Simulation summary

Crystal  Space group  Case  Theory  Remark  Result
PdPt3S4  C2/m, monoclinic  -  HSE06  -  lowest zone-center optical phonon frequency (negative if imaginary) -195.1 cm⁻¹
Ca2P2Sr  P-3m1, trigonal  native Sr interstitial  HSE06  further charges may be stable  ε(2+/+) − E_v 2.07 eV; E_c − ε(2+/+) 0.25 eV; ε(+/0) − E_v 2.26 eV; E_c − ε(+/0) 0.06 eV
Cd4Te5Zn  R3m, rhombohedral  at 300 K  r2SCAN+rVV10  -  lattice thermal conductivity along the a axis within a single 100 nm grain 2.1 W m⁻¹ K⁻¹; phonon thermal conductivity in the b direction inside one 100 nm grain 2.1 W m⁻¹ K⁻¹; lattice thermal conductivity along the c axis within a single 100 nm grain 1.6 W m⁻¹ K⁻¹
Al2Ti3Zn4  C2/m, monoclinic  -  r2SCAN  -  reflectance at a wavelength of 450 nm 39 %; reflectance at a wavelength of 550 nm 43 %; reflectance at a wavelength of 633 nm 48 %; reflectance at a wavelength of 650 nm 49 %
K2MgPo4Sn  I-42m, tetragonal  -  r2SCAN+rVV10  -  m_e* 0.32 m_0
Ir2Ni2Ge3Si  Pm  +1.5% biaxial strain in the (010) plane  r2SCAN  -  atomic volume 14.5 Å^3/atom
C2/c ZrMo2O8(001) on Pnma Sb2Se3(100)  -  -  r2SCAN+rVV10  -  work of separation (WoS) 0.307 J m-2; shortest nearest-neighbour distance across the interface 2.86 Å; interface dipole 0.612 eV
NiPtTaZn  F-43m, cubic  -  r2SCAN  -  density of states at the Fermi level 0.74 per eV per atom